## AgF in Pmmn
r2SCAN results
average partial charge on silver by Bader partitioning: 0.74 e
average partial charge on fluorine by Bader partitioning: -0.74 e